Task: estimate the DFT (PBEsol) result for BaAg2Bi2 (P21/m).
Answer: unit cell volume (10 atoms) 282.0 Å³

Task: estimate the r2SCAN+rVV10 result for Cs10Ag5MnTa4Te20 (Fdd2).
Answer: unit cell volume (320 atoms) 12850 Å³

Q: What does PET-OMat-S (machine-learned potential) give for In2Ga2AsSb2P (Pm)?
A: The unit cell volume is 231.7 Å³ and the number of atoms in the cell is 8.

Q: What does DFT (PBE) give for Ti3Ta3Al2C4 (P-3m1)?
A: The unit cell volume is 157.2 Å³, the number of formula units Z is 1 and the volume per atom is 13.10 Å³.

Task: estimate the DFT-LDA result for CaLiGa3 (I-4m2).
Answer: unit cell volume 184.6 Å³, number of atoms in the cell 10 and volume per atom 18.46 Å³

Q: What does DFT (r2SCAN) give for Cd2SnGeN4 (I-4)?
A: The unit cell volume is 228.6 Å³ and the number of atoms in the cell is 16.

Task: estimate the r2SCANh result for YSc2N3 (P-3m1).
Answer: unit cell volume (Z = 1) 74.46 Å³

Q: What does DFT (r2SCAN) give for SrCu2F6 (Pnma)?
A: The unit cell volume is 473.4 Å³ and the number of formula units Z is 4.